orthorhombic NbPtAu in Cmcm, #63 by DFT-r2SCAN -> cell volume V (Z = 4) 197.8 Å³
rhombohedral CoNi<sub>2</sub>Ag in R-3m, #166 by DFT-r2SCAN -> unit-cell volume (hexagonal axes) 148.2 Å³, number of atoms in the cell 12, volume per atom 12.35 Å³
trigonal K<sub>3</sub>YIr<sub>2</sub>O<sub>9</sub> in P-3m1, #164 by DFT-HSE06 -> cell volume V (Z = 1) 196.6 Å³, volume per atom 13.11 Å³
cubic AuSnSb in F-43m, #216 by PET-OMAD-S (machine-learned potential) -> conventional cell volume 305.4 Å³, number of atoms in the cell 12
rhombohedral AlB<sub>4</sub>N<sub>3</sub>P<sub>2</sub> in R3m, #160 by GFN1-xTB (tight binding) -> cell volume V (hexagonal axes, Z = 3) 285.0 Å³
monoclinic InGa<sub>2</sub>As<sub>3</sub> in Cm, #8 by DFT (LDA) -> conventional cell volume (12 atoms) 288.2 Å³, volume per atom 24.02 Å³
monoclinic Li<sub>3</sub>Cu<sub>2</sub>O<sub>4</sub> in C2/m, #12 by DFT-r2SCAN -> volume of the conventional unit cell (18 atoms) 173.7 Å³, volume per atom 9.650 Å³
tetragonal CaSnO<sub>3</sub> in P4mm, #99 by MACE-MPA-0+D3(BJ) (machine-learned potential) -> volume of the conventional unit cell 67.52 Å³, number of atoms in the cell 5
NaZn2InTe4 in I-42m by r²SCAN+rVV10 -> unit cell volume (16 atoms) 518.2 Å³
rocksalt GaN in Fm-3m, #225 by DFT-PBEsol -> cell volume 75.30 Å³, number of atoms in the cell 8, volume per atom 9.412 Å³
diaspore (AlO(OH)) in Pnma by revPBE -> unit cell volume (Z = 4) 124.5 Å³
orthorhombic Ba<sub>4</sub>Sb<sub>2</sub>SiS<sub>11</sub> in Cmc2<sub>1</sub>, #36 by r²SCAN+rVV10 -> unit cell volume 1877 Å³, number of atoms in the cell 72